First-principles data

Compound & Symmetry & Case & Functional & Remark & Result \\
\hline
cubic Zn$_{4}$P$_{6}$N$_{12}$S & I-43m & $\mathrm{Nd_{Zn}}$ defect & r2SCAN with HSE06 band edges & 4f levels left out & (+1/0) defect level above the top of the valence band 4.63 eV; (+1/0) defect level below the bottom of the conduction band 1.20 eV; (0/−1) defect level above the top of the valence band 5.12 eV; (0/−1) defect level below the bottom of the conduction band 0.71 eV; (−1/−2) defect level above the top of the valence band 5.38 eV; (−1/−2) defect level below the bottom of the conduction band 0.45 eV \\
orthorhombic CsTbZnSe$_{3}$ & Cmcm & $\mathrm{V_{Se}}$ defect, Wyckoff position 8f (0, 0.38, 0.56) & DD-RSH-CAM & further charges may be stable; 4f levels left out & (+2/+1) defect level above the top of the valence band 1.76 eV; (+2/+1) defect level below the bottom of the conduction band 1.82 eV; (+1/0) defect level above the top of the valence band 1.85 eV; (+1/0) defect level below the bottom of the conduction band 1.73 eV \\
monoclinic IGZO & P2/m & $\mathrm{N_{O}}$–$\mathrm{N_{O}}$ center, long-range-ordered alloy & DFT (r2SCAN) & - & (+2/+1) defect level above the top of the valence band 1.01 eV; (+1/−1) defect level above the top of the valence band 1.14 eV; (−1/−2) defect level above the top of the valence band 1.49 eV \\
A-type dysprosium oxide & - & $\mathrm{C_{O}}$ defect, site 1a: 0 0 0 & r2SCAN with HSE06 band edges & further charges may be stable; 4f levels left out & (+4/+3) defect level above the top of the valence band 2.29 eV; (+4/+3) defect level below the bottom of the conduction band 3.46 eV; (+3/0) defect level above the top of the valence band 2.51 eV; (+3/0) defect level below the bottom of the conduction band 3.24 eV; (0/−1) defect level above the top of the valence band 2.75 eV; (0/−1) defect level below the bottom of the conduction band 2.99 eV \\
triclinic Ba$_{3}$(VO)$_{2}$(PO$_{4}$)$_{4}$ & P-1 & vanadium self-interstitial & r2SCAN with HSE06 band edges & further charges may be stable & (+5/+4) defect level above the top of the valence band 0.88 eV; (+5/+4) defect level below the bottom of the conduction band 2.34 eV; (+4/+3) defect level above the top of the valence band 1.31 eV; (+4/+3) defect level below the bottom of the conduction band 1.91 eV; (+3/+2) defect level above the top of the valence band 1.78 eV; (+3/+2) defect level below the bottom of the conduction band 1.44 eV \\
orthorhombic SrLaAgSe$_{2}$S & Cmcm & $\mathrm{V_{Sr}}$ defect & hybrid DFT (HSE06) & - & (−1/−2) defect level above the top of the valence band 0.46 eV; (−1/−2) defect level below the bottom of the conduction band 1.85 eV \\
cubic Zn$_{3}$BeSe$_{4}$ & P-43m & $\mathrm{N_{Se}}$ defect & hybrid DFT (HSE06) & - & (0/−1) defect level above the top of the valence band 0.15 eV; (0/−1) defect level below the bottom of the conduction band 2.84 eV \\
tetragonal NbO(AsO$_{4}$) & P4/n & $\mathrm{As_{i}}$ defect & DD-RSH-CAM & - & (+5/+3) defect level above the top of the valence band 3.61 eV; (+5/+3) defect level below the bottom of the conduction band 2.72 eV; (+3/+2) defect level above the top of the valence band 4.59 eV; (+3/+2) defect level below the bottom of the conduction band 1.74 eV; (+2/+1) defect level above the top of the valence band 4.59 eV; (+2/+1) defect level below the bottom of the conduction band 1.74 eV \\
rhombohedral Ba$_{2}$NdSbO$_{6}$ & R-3 & $\mathrm{N_{O}}$ defect & DD-RSH-CAM & further charges may be stable; 4f levels left out & (+3/+2) defect level above the top of the valence band 1.19 eV; (+3/+2) defect level below the bottom of the conduction band 5.95 eV \\
cubic Li$_{3}$TlTiS$_{4}$ & P-43m & $\mathrm{Nb_{Ti}}$ defect & r2SCAN+rVV10 with HSE06 band edges & - & (+1/0) defect level above the top of the valence band 2.62 eV; (+1/0) defect level below the bottom of the conduction band 0.99 eV; (0/−1) defect level above the top of the valence band 3.24 eV; (0/−1) defect level below the bottom of the conduction band 0.36 eV \\
CuGaSeS & I2$_1$2$_1$2$_1$, No. 24 & substitutional Pr on the Cu site & r2SCAN with HSE06 band edges & further charges may be stable; 4f levels left out & (+2/0) defect level above the top of the valence band 1.29 eV; (+2/0) defect level below the bottom of the conduction band 0.45 eV \\
α-GaPO4 & P3121 & F on O's site, site 6c at 0.13 0.73 0.8 & hybrid DFT (HSE06) & - & (+1/−1) defect level above the top of the valence band 4.66 eV; (+1/−1) defect level below the bottom of the conduction band 2.02 eV \\